Calculated properties

[PET-MAD-S 1.6 (machine-learned potential)] PbGeBi2 (R3m) (remark: doubtful: it relaxed to a cell whose proportions differ from the given one's by over 8%): unit cell volume (hexagonal axes, Z = 3) = 379.7 Å³
[DFT (r2SCAN)] cesium scandium cadmium iodide CsScCdI6 (P312): conventional cell volume (9 atoms) = 439.4 Å³
[HSE06+D3] titanite (calcium titanium silicate) (C2/c): unit cell volume = 358.4 Å³, number of formula units Z = 4
[DFT (r2SCAN)] CoRhIr2 intermetallic (P4/mmm): unit cell volume = 53.12 Å³, number of formula units Z = 1, volume per atom = 13.28 Å³
[DFT (r2SCAN)] indium tungsten oxide In4WO5 (P2/c): unit cell volume = 1290 Å³, number of formula units Z = 8
[PET-OMAD-S (machine-learned potential)] Na (sodium) (Im-3m): cell volume = 72.48 Å³, number of atoms in the cell = 2, volume per atom = 36.24 Å³
[PET-OMat-S (machine-learned potential)] CoPtBr6 (R-3): unit cell volume (hexagonal axes, Z = 3) = 622.4 Å³, volume per atom = 25.93 Å³
[DFT (PBEsol)] tin silicide Sn7Si (P3m1): volume of the unit cell = 262.8 Å³, number of formula units Z = 1